Computed values

Q: What does PET-MAD-S 1.6 (machine-learned potential) give for Ca3PbCu4As4F4 (I4mm)?
A: The elastic Debye temperature is 258.6 K.

Task: estimate the HSE12s result for Hf2ZrTiN4 (Pmmm).
Answer: elastic Debye temperature 619.7 K

Q: What does LDA give for Ba3S2Se (P-3m1)?
A: The elastic Debye temperature is 244.6 K.

Q: What does GGA-PBEsol give for orthorhombic Li2SnO3 (Cmmm, orthorhombic)?
A: The elastic Debye temperature is 444.9 K.

Q: What does PET-MAD-S 1.6 (machine-learned potential) give for orthorhombic In5GaP4Sb2 (Pmm2, orthorhombic)?
A: The elastic Debye temperature is 258.3 K.

Q: What does GGA-PBEsol give for hexagonal KSrSb (P6_3/mmc, hexagonal)?
A: The elastic Debye temperature is 212.7 K.

Q: What does GGA-PBEsol give for Mo2RhCu (P4/mmm)?
A: The elastic Debye temperature is 412.4 K.

Q: What does GGA-PBEsol give for trigonal InBPAs (P3m1, trigonal)?
A: The elastic Debye temperature is 374.4 K.